P$_5$Re$_2$ (P-1) | r²SCAN | B/G ratio: 1.40 | longitudinal sound velocity v$_L$: 6.54 km s⁻¹ | transverse sound velocity: 3.95 km s⁻¹ | average acoustic velocity: 4.37 km s⁻¹ | Debye temperature θ$_D$: 520 K | κ$_{min}$: 1.3 W m-1 K-1
tau-boride Al$_3$B$_6$Ni$_{20}$ | r²SCAN (remark: metallic, and in good metals electrons carry most of the heat) | B/G ratio: 2.40 | longitudinal sound velocity v$_L$: 6.88 km s⁻¹ | transverse sound velocity: 3.56 km s⁻¹ | average acoustic velocity: 3.99 km s⁻¹ | Debye temperature θ$_D$: 558 K | κ$_{min}$: 1.7 W m-1 K-1
As$_4$Co$_6$Mg (P-6m2) | r²SCAN (remark: metallic, and in good metals electrons carry most of the heat) | B/G ratio: 2.09 | longitudinal sound velocity v$_L$: 5.64 km s⁻¹ | transverse sound velocity: 3.05 km s⁻¹ | average acoustic velocity: 3.41 km s⁻¹ | Debye temperature θ$_D$: 433 K | κ$_{min}$: 1.2 W m-1 K-1
Fe$_2$MnPd$_9$ (P4/mmm) | r²SCAN (remark: metallic, and in good metals electrons carry most of the heat) | B/G ratio: 2.60 | longitudinal sound velocity v$_L$: 5.03 km s⁻¹ | transverse sound velocity: 2.54 km s⁻¹ | average acoustic velocity: 2.84 km s⁻¹ | Debye temperature θ$_D$: 347 K | κ$_{min}$: 0.94 W m-1 K-1
AgBi$_2$Zr$_6$ (P-62m) | r²SCAN (remark: metallic, and in good metals electrons carry most of the heat) | B/G ratio: 2.12 | longitudinal sound velocity v$_L$: 4.55 km s⁻¹ | transverse sound velocity: 2.45 km s⁻¹ | average acoustic velocity: 2.73 km s⁻¹ | Debye temperature θ$_D$: 286 K | κ$_{min}$: 0.65 W m-1 K-1
Ba$_2$NRhZn (P4/mmm) | r²SCAN+rVV10 (remark: metallic, and in good metals electrons carry most of the heat) | B/G ratio: 2.11 | longitudinal sound velocity v$_L$: 4.04 km s⁻¹ | transverse sound velocity: 2.18 km s⁻¹ | average acoustic velocity: 2.43 km s⁻¹ | Debye temperature θ$_D$: 248 K | κ$_{min}$: 0.55 W m-1 K-1
Sn$_2$Y$_6$Zn (P-62m) | r²SCAN (remark: metallic, and in good metals electrons carry most of the heat) | B/G ratio: 1.60 | longitudinal sound velocity v$_L$: 4.47 km s⁻¹ | transverse sound velocity: 2.61 km s⁻¹ | average acoustic velocity: 2.90 km s⁻¹ | Debye temperature θ$_D$: 283 K | κ$_{min}$: 0.58 W m-1 K-1
K2Mo3O10 (C2/c) | r²SCAN | B/G ratio: 2.44 | longitudinal sound velocity v$_L$: 3.27 km s⁻¹ | transverse sound velocity: 1.69 km s⁻¹ | average acoustic velocity: 1.89 km s⁻¹ | Debye temperature θ$_D$: 222 K | κ$_{min}$: 0.58 W m-1 K-1